Computed values

## K2Y4Cu4Se9 [C2/m]
DD-r2SCANH with spin-orbit coupling results
computed E$_g$: 1.74 eV

## Ca3Rh8B6 [Fmmm]
r²SCAN results
ħω_ph at 50% of cumulative ρ(77 K): 16 meV

## CaLa2SbN [P4/mmm]
r2SCAN+rVV10 results
DOS at the Fermi level: 0.62 per eV per atom

## Sc$_4$Sn$_3$ [No. 220]
r²SCAN results
imaginary part of the interband dielectric function at 0.5 eV: 26
imaginary part of the interband dielectric function at 0.75 eV: 39
imaginary part of the interband dielectric function at 1 eV: 40
imaginary part of the interband dielectric function at 1.25 eV: 27
imaginary part of the interband dielectric function at 1.5 eV: 23
imaginary part of the interband dielectric function at 2 eV: 18

## CdScPuO$_6$ [No. 163]
r²SCAN results
effective density of states for holes at T = 300 K: 2.7e+20 cm⁻³
ΔE to next VB (same spin): 0.00 eV
splitting between the highest spin-up and highest spin-down valence states: 0.06 eV

## Y$_3$Ir$_2$PdSn$_3$ [No. 189]
r²SCAN results
B$_0$: 118 GPa

## Ga$_2$Al$_3$As$_3$Sb$_2$ [No. 44], +3% biaxial strain in the (001) plane, other dimensions held
r²SCAN results
remark: without LO-TO splitting
ω$_{max}$(Γ): 345 cm⁻¹

## KLuBeF$_6$ [No. 11]
r²SCAN results
V$_{zz}$(K): 0.70 ×10²¹ V/m²
K quadrupolar asymmetry parameter η$_Q$: 0.78
K quadrupolar coupling constant C$_Q$ (absolute value): 1.02 MHz
position of the highest-frequency peak in the potassium NQR spectrum: 0.561 MHz
V$_{zz}$(Lu): 9.12 ×10²¹ V/m²
Lu quadrupolar asymmetry parameter η$_Q$: 0.81